Calculated properties

Formula & Space group & Theory & Result \\
\hline
Hf$_4$RuRh intermetallic & P4/mmm, No. 123 & WC & volume of the conventional unit cell (6 atoms) 108.6 Å³ \\
hafnium platinum germanide (Hf$_2$PtGe) & P2$_1$/m, No. 11 & SevenNet-0 (machine-learned potential) & conventional cell volume (Z = 2) 150.8 Å³ \\
PtAu$_2$Sn$_4$ intermetallic & R-3m, No. 166 & r²SCAN+rVV10 & conventional cell volume (hexagonal axes, 21 atoms) 476.7 Å³ \\
barium niobium sulfide (BaNbS$_3$) & P6$_3$/mmc, No. 194 & DFT-LDA & cell volume 216.9 Å³; number of atoms in the cell 10 \\